Calculated properties

With r2SCAN, we obtain for TaNbIrPd [Pmmm] a bandwidth of hyperbolic dispersion of 0.00 eV and an interband ε2 averaged over 800–2500 nm of 29.
Calculations on AlFe2 [I4/mmm] with r2SCAN yield a bandwidth of hyperbolic dispersion of 0.00 eV and an interband ε2 averaged over 800–2500 nm of 23.
With r2SCAN, we obtain for SrPtGe2 [Cmcm] a bandwidth of hyperbolic dispersion of 0.00 eV and an interband ε2 averaged over 800–2500 nm of 24.
With r2SCAN, we obtain for CoPdTiZr [P4mm] a bandwidth of hyperbolic dispersion of 0.00 eV and an interband ε2 averaged over 800–2500 nm of 43.